When orthorhombic BaTaVO₆ (No. 26) is calculated with the Bethe-Salpeter equation (on r2SCAN's bands), the binding energy of the lowest singlet exciton by the Bethe-Salpeter equation is 0.846 eV, the height of the first bright exciton above the lowest singlet is 10 meV, the separation of the lowest singlet from the first that isn't dark is 10 meV, the total oscillator strength of the first bright exciton is 2.12 per nm³, the best-polarised oscillator strength of the first bright exciton is 6.4 per nm³ and the height of the lowest singlet exciton above the lowest triplet is 168.5 meV. When triclinic Ag₂VO₂(AsO₄) (No. 2) is calculated with the Bethe-Salpeter equation (on r2SCAN's bands), the binding energy of the lowest singlet exciton by the Bethe-Salpeter equation is 0.597 eV, the height of the lowest singlet exciton above the lowest triplet is 236.2 meV and the separation of the lowest singlet from the first that isn't dark is 0.000 meV.